Calculated properties

r2SCAN+rVV10 gives amorphous Nb$_{21.4}$Ge$_{4.2}$Zr$_{4.2}$O$_{70.2}$ (remark: a learned potential made the glass) a density of 4.35 g cm⁻³.

r²SCAN predicts that hexagonal Ca$_{6}$CoN$_{5}$ (P6$_{3}$/mcm) (at 600 kelvin) has a median free path of the heat carriers of 6.9 nm, a median group velocity v$_{g}$ of the heat carriers of 3.7 km s⁻¹ and a median lifetime of heat-carrying phonons of 1.6 ps.

PBEsol gives cubic CoGaNbRu (F$\bar{4}$3m) a formation energy per atom of -0.35 eV/atom.

r²SCAN gives orthorhombic BeSeO$_{3}$·H$_{2}$O (P2$_{1}$2$_{1}$2$_{1}$) a convex hull distance ΔE$_{hull}$ of 0.0 meV atom⁻¹, a cohesive energy of the solid of 4.24 eV/atom and a density of 3.11 g cm⁻³.

r2SCAN+rVV10 gives P63/m LaBr3(10-11) on Fd-3m Si(110), fit 3 a work of separation W$_{sep}$ of 0.530 J/m2, a d$_{min}$ (film–substrate) of 2.34 Å and an interface dipole of -0.161 eV.

r²SCAN predicts that orthorhombic FLa$_{3}$N$_{4}$Si (Pnma) has a shortest Si–N bond length of 1.73 Å, a shortest La–N bond length of 2.39 Å and a shortest La–F bond length of 2.64 Å.

r²SCAN gives Ni$_{4}$B$_{3}$ on 4H-SiC (0001) a specific interfacial energy of 1.76 J/m2.

r²SCAN predicts that TaNb14Pd (Cmmm) has a DOS(E$_{F}$) (with SOC) of 1.07 per eV per atom.

r²SCAN gives tetragonal Al$_{2}$CoIr$_{2}$LiTi$_{2}$ (P$\bar{4}$m2) a calculated energy band gap of 0.00 eV.

r2SCAN+rVV10 predicts that rhombohedral I$_{6}$Li$_{2}$Tc (R$\bar{3}$) has a Tc-projected spin moment magnitude from a calculation with spin-orbit coupling of 2.33 μB.

r²SCAN predicts that orthorhombic CuSe$_{3}$SrY (Cmcm) (remark: has imaginary modes) has a maximum imaginary frequency in the phonon spectrum (given as negative) of -18 cm⁻¹, a high-frequency edge of the phonon DOS of 230 cm⁻¹ and a maximum ω$_{LO}$(Γ) of 230 cm⁻¹.

SCAN gives rock-salt cerium monosulfide a shear modulus (isotropic average) of 45.9 GPa, a polycrystalline elastic modulus E of 114 GPa, a Poisson's ratio of a randomly oriented polycrystal of 0.244, a C$_{11}$ of 201 GPa, a C$_{12}$ of 10.9 GPa and a C$_{13}$ of 10.9 GPa.